{"formula": "Sc3Pd2Ga7", "sg": "Cmmm", "xc": "r2SCAN", "ω_p [eV]": 4.25, "rms electron group velocity at E_F [×10⁵ m/s]": 5.44, "bulk resistivity × electron mean free path [×10⁻¹⁶ Ω m²]": 16.1, "ω_p,min [eV]": 2.58, "maximum plasma frequency [eV]": 5.04, "product of bulk resistivity and mean free path (ρ_0λ) along the optimal axis [×10⁻¹⁶ Ω m²]": 12.3}
{"formula": "NiAs-type ScTe", "sg": "P63/mmc", "case": "dilute Cr solute", "xc": "r2SCAN+rVV10", "remark": "it replaces Sc; with a chemical potential of -0.45 eV for the replaced atom", "solution energy E_sol (elemental solute reference) [eV]": 1.36}
{"formula": "Ag2AlMgS4", "sg": "I-4", "xc": "r2SCAN", "resistivity–mean free path product along the worst axis [×10⁻¹⁶ Ω m²]": 82.4, "transport spin polarization P_t [%]": -78}
{"formula": "As15Cu8O48Te(001)", "sg": "C2", "case": "slab: large", "xc": "RPBE", "remark": "relaxed again to a volume 11% larger than its try's", "RPBE-calculated adsorption energy E_ads for OOH [eV]": 3.99}
{"formula": "CoCuF6", "sg": "P-1", "xc": "r2SCAN+U", "net magnetization [T]": 0.25}
{"formula": "BiHgI", "sg": "C2/m", "xc": "r2SCAN+rVV10", "electron effective mass perpendicular to the ab plane [m₀]": 0.072, "b-axis electron effective mass [m₀]": 0.11, "effective electron mass in the a direction [m₀]": 0.50}
{"formula": "Bi2Cs3Na3", "sg": "P3m1", "xc": "r2SCAN+rVV10 shifted to the HSE06 gap", "RI at 589 nm (polarization ⊥ c)": 2.44, "refractive index for 589 nm light polarised parallel to the c-axis": 2.17}
{"formula": "Ta3CAs", "sg": "Cmcm", "xc": "r2SCAN", "ε″ (interband, 0.5 eV)": 67, "ε″ (interband, 0.75 eV)": 41, "ε″ (interband, 1 eV)": 42, "ε″ (interband, 1.25 eV)": 42, "ε″ (interband, 1.5 eV)": 27, "ε″ (interband, 2 eV)": 16}
{"formula": "Cr2S4Ti", "sg": "C2/m", "xc": "r2SCAN", "ω_p [eV]": 0.86, "rms electron group velocity at E_F [×10⁵ m/s]": 1.75, "bulk resistivity × electron mean free path [×10⁻¹⁶ Ω m²]": 128, "ω_p,min [eV]": 0.57, "maximum plasma frequency [eV]": 1.18, "product of bulk resistivity and mean free path (ρ_0λ) along the optimal axis [×10⁻¹⁶ Ω m²]": 71.1}
{"formula": "P-3m1 BaMg2Bi2(10-11) on Amm2 BaTiO3(010)", "xc": "r2SCAN+rVV10", "separation work [J m-2]": 0.960, "shortest film–substrate distance [angstrom]": 1.92, "interface dipole [eV]": 0.0626}
{"formula": "BiO4Y", "sg": "P2/c", "case": "Y vacancy", "xc": "r2SCAN with HSE06 band edges", "unpaired electron count at charge +2": 1, "unpaired electron count at charge +1": 0.00, "unpaired electron count at charge -1": 0.00, "unpaired electron count at charge -3": 0.00}
{"formula": "MgS4Sb2", "sg": "Cmc21", "xc": "r2SCAN+rVV10", "magnetization M [μB/atom]": 0.00}